Computed values

Crystal; Symmetry; Functional; Result
C15H16N4O; P-1; r2SCAN+rVV10; "DOS effective mass md* of the conduction band 6.9 mₑ; effective density of states at the conduction band edge at 300 K 4.6e+20 cm⁻³; gap to the next-higher conduction band 0.09 eV; effective hole mass 7.3 mₑ; density of states effective mass of holes 7.9 mₑ; effective density of states at the valence band edge at 300 K 5.6e+20 cm⁻³"
Tl2CoF4; C2/m; r2SCAN+U; "DOS effective mass md* of the conduction band 1.1 mₑ; effective density of states at the conduction band edge at 300 K 3e+19 cm⁻³; energy separation to the next conduction band of the same spin 0.07 eV; effective hole mass 17 mₑ; density of states effective mass of holes 9.7 mₑ; effective density of states at the valence band edge at 300 K 7.6e+20 cm⁻³"